DFT results

We ran r2SCAN meta-GGA on HfNiSi (space group Pnma) and found that its highest mode slope is 3.5 cm-1/GPa, its highest mode Gruneisen parameter is 1.57, its least Gruneisen parameter of modes from 50 cm-1 is 1.3 and its bulk modulus is 183 GPa.
When YAg₃Te₃ (space group R3̄, no. 148) is calculated with r2SCAN+rVV10, the highest mode slope is 5.6 cm-1/GPa, the highest mode Gruneisen parameter is 1.50, the least Gruneisen parameter of modes from 50 cm-1 is 1.0 and the bulk modulus is 43 GPa.
When Ni3C (space group R-3c) is calculated with r2SCAN meta-GGA, the highest mode slope is 3.5 cm-1/GPa, the highest mode Gruneisen parameter is 1.09, the least Gruneisen parameter of modes from 50 cm-1 is -0.6 and the bulk modulus is 216 GPa.
We ran r2SCAN meta-GGA on barium hexafluorostannate (BaSnF₆) (space group R3̄, no. 148) and found that its highest mode slope is 3.4 cm-1/GPa, its highest mode Gruneisen parameter is 0.25, its least Gruneisen parameter of modes from 50 cm-1 is 0.16 and its bulk modulus is 43 GPa.